Calculated properties

At the DFT (r2SCAN) level, Zr₂Sc₃N₄ (R-3m, no. 166) shows an elastic shear modulus of 91.2 GPa, an elastic modulus of 232 GPa, a Poisson ratio of 0.27, a ρ_calc of 5.23 g/cm^3, an incompressibility K of 169 GPa and a Ranganathan–Ostoja-Starzewski anisotropy index of 1.6.

At the DFT (r2SCAN) level, Sc₂CuKS₄ (Cmcm, no. 63) shows a density of states effective mass for electrons of 1.5 mₑ, a 300 K effective density of conduction-band states NC of 4.6e+19 per cm³, an energy of the next conduction band above the lowest one of 0.00 eV, a valence-band hole effective mass of 0.77 mₑ, a hole DOS mass mdh of 0.94 mₑ and an effective density of states for holes at T = 300 K of 2.3e+19 per cm³.

According to hybrid DFT (HSE06), the Ge/Si(001) heterostructure with an interfacial Ge or Si atom replaced by Te (incorporated dose: 1.69x10^14 at/cm2) has a ΔE_seg (bulk Si → interface) of 0.01 eV, a ΔE_seg (bulk Ge → interface) of -0.09 eV and a partitioning energy (bulk Ge minus bulk Si) of 0.11 eV.

At the hybrid DFT (HSE06) level, V_F in C₂₀H₄F₁₀O₆ (P2₁/c, no. 14) (on the 4e position, fractional coordinates 0.1, 0.03, 0.67) shows a (+/0) level relative to the valence band maximum of 0.52 eV, a (+/0) level's depth below the conduction band minimum of 4.14 eV, a (0/-) level relative to the valence band maximum of 3.33 eV and a (0/-) level's depth below the conduction band minimum of 1.33 eV.

At the PBEsol+SOC level, Nb₄CN₃ (Pmm2, no. 25) shows a computed band gap of 0.0 eV.

According to DFT (r2SCAN), the (120) surface plane of wurtzite-stannite HgCu₂SiS₄ (outermost layer Si, subsurface CuS, from the bulk band edges) has a valence band maximum below the vacuum level of 5.3 eV.

At the r2SCAN with spin–orbit coupling level, ordered InAs₀.₂₅P₀.₇₅ (Amm2, no. 38) (remark: The undoped crystal's own electrons and holes change the coefficient by 10 μV/K or more up to 10¹⁸ per cm³ at 900 K, and the second set's often at heavier doping and lower temperature too. Those values hang on the gap, and on giving electrons and holes the same relaxation time. r2SCAN usually makes a gap too narrow. HSE06 gives these bands a gap of 1.06 eV) shows a S_undoped(600 K) of -465 μV K⁻¹ and a S_undoped(900 K) of -290 μV K⁻¹.

According to r2SCAN+rVV10, Pb4I3Br5 (P3m1) has a number of electrons in occupied 6s states per Pb atom of 2.0, an occupied Pb 6s band centre relative to the VBM of -6.59 eV, a number of electrons in occupied 6p states per Pb atom of 1.5, a number of electrons in occupied 5p states per I atom of 5.2, an occupied I 5p band centre relative to the VBM of -1.23 eV and a number of electrons in occupied 4p states per Br atom of 5.4.